Simulation summary

Task: estimate the r2SCAN+rVV10 result for a rhombohedral PdCoO2(01-12)/hexagonal NiSb(10-11) stack.
Answer: work of separation 1.86 J/m², shortest distance across 1.84 Å and contact potential 0.51 eV

Task: estimate the r2SCAN+rVV10 result for a hexagonal MoN(10-10)/cubic Al(100) stack.
Answer: work of separation 3.32 J/m² and shortest distance across 1.97 Å

Task: estimate the r2SCAN+rVV10 result for a cubic TiN(100)/cubic BaO(100) stack (remark: this method failed a lab check: work of separation).
Answer: work of separation 0.733 J/m²

Task: estimate the r2SCAN+rVV10 result for a trigonal SrZn2As2(0001)/cubic CdS(111)A stack.
Answer: work of separation 0.928 J/m², shortest distance across 2.54 Å and interface dipole 0.548 eV

Q: What does r2SCAN+rVV10 give for I-42d ZnGeP2(101) on I-42d CuAlS2(101), fit 2?
A: The work of separation is 1.19 J/m² and the shortest distance across is 2.18 Å.

Q: What does r2SCAN+rVV10 give for graphite-type C(0001) with a Ga(010) overlayer (remark: this method failed its lab check)?
A: The work of separation is 0.33 J/m², the work of adhesion (at most twice the metal's surface energy) is 0.33 J/m² and the contact angle is 139 degrees.
Experiment gives Ga on C (graphite) a work of adhesion of 0.16 J/m² (1273 K, liquid metal, contact angle).

Task: estimate the r2SCAN+rVV10 result for P63/mmc ScAl3C3(0001) on R-3m KLaO2(0001).
Answer: work of separation 1.81 J/m², shortest distance across 2.21 Å and interface dipole 4.57 eV

Q: What does r2SCAN+rVV10 give for a cubic Al(111)/hexagonal Si3N4(0001) stack (remark: this method failed a lab check: work of separation)?
A: The work of separation is 2.62 J/m².

Task: estimate the r2SCAN+rVV10 result for an orthorhombic ZrSi2(010)/cubic Au(100) stack.
Answer: work of separation 2.94 J/m², shortest distance across 2.43 Å and contact potential -0.930 eV

Task: estimate the r2SCAN+rVV10 result for Pnnm InS(010) on Cmcm TlI(010).
Answer: work of separation 0.31 J/m², shortest distance across 2.93 Å and interface dipole 1.25 eV

Q: What does r2SCAN+rVV10 give for a tetragonal BaTiO3(110)/tetragonal ZnSiAs2(110) stack?
A: The work of separation is 1.35 J/m², the shortest distance across is 1.69 Å and the interface dipole is -1.69 eV.

Q: What does r2SCAN+rVV10 give for a hexagonal PtSn(10-10)/InSe(0001) (P-6m2) stack (remark: this method failed a lab check: work of separation)?
A: The work of separation is 0.31 J/m².